Computed values

Formula	Space group	Method	Remark	Net moment [μB/formula unit]
Tm6AgTe2	P-62m	r2SCAN meta-GGA	4f moments left out	0.00
YBiO4	I4_1/amd	r2SCAN meta-GGA	-	0.00
NaInTe	Cmcm	r2SCAN+rVV10	-	0.00
RaSiCl6	R-3m	r2SCAN meta-GGA	-	0.00
CaHgO2	R-3m	r2SCAN+rVV10	-	0.00
Hf3VC2N2	P4mm	r2SCAN+SOC	another spin order may be lower	1.96
Ta3Fe5B2	P4/mbm	r2SCAN meta-GGA	-	0.37
RePdP2	P2/m	r2SCAN+rVV10	-	0.00
CuC2S2O6F6	P-1	r2SCAN+rVV10	-	0.00
Nb2Co4Al3	P-3m1	r2SCAN meta-GGA	another spin order may be lower	5.42
RuCo3Cu4Au	Imm2	DFT (PBEsol)	another spin order may be lower	6.26
CsNi30Sn6Te12	Cmmm	r2SCAN+rVV10	the magnetic order is undecided	3.57
CuAlS2	R3m	HSE06+D3	-	0.00
CuCr(NH3)4O4	C2/c	r2SCAN+rVV10	-	0.00
FeSn2	Fddd	DFT (PBEsol)	-	1.55
CeSb	Fm-3m	r2SCAN meta-GGA	other calculations of this phase find no net moment	0.99